DFT results

Co1 Mn2 (space group Imma, no. 74) by r²SCAN => net magnetization 1.65 Bohr magnetons per atom
Pd1 Sc2 Sn2 (space group C2/m, no. 12) by r²SCAN => elastic tensor component C44 34.9 GPa, elastic tensor component C55 43.0 GPa, elastic tensor component C66 33.4 GPa, elastic tensor component C15 1.4 GPa, elastic tensor component C25 10.2 GPa, elastic tensor component C35 5.2 GPa
low quartz (SiO2), Hf replacing Si complexed with C replacing O by HSE (remark: C_O–Hf_Si(+1) may not be converged; the host may rearrange around C_O–Hf_Si(+1)) => E(+1/0) - E_VBM 3.10 eV, donor ionization energy (+1/0) 4.68 eV
P4 Ti1 (space group C2/c, no. 15) by r²SCAN => shear modulus G 62.9 GPa, Young modulus 154 GPa, Poisson's ratio 0.23, density ρ 3.29 g cm⁻³, bulk modulus −V(∂P/∂V) 91.0 GPa, universal anisotropy factor A_U 1.4
Ce1 Mo1 Na1 O4 (space group Imma, no. 74) by HSE => calculated E_g 1.94 eV
polar orthorhombic ZrO2, conduction-band electrons by HSE06 + SOC => maximum S²σ/τ at 300 K 29 ×10¹⁰ W/(m K² s), maximum S²σ/τ at 600 K 53 ×10¹⁰ W/(m K² s), maximum S²σ/τ at 900 K 65 ×10¹⁰ W/(m K² s)
ZnHPO4·H2O (space group P-1, no. 2), (010)-oriented surface by r2SCAN+rVV10 => surface energy σ 0.48 J/m2
Er2Ni12P7 (space group P-6) by r²SCAN => elastic tensor component C11 309 GPa, elastic tensor component C12 147 GPa, elastic tensor component C13 129 GPa, elastic tensor component C33 281 GPa, elastic tensor component C44 74.1 GPa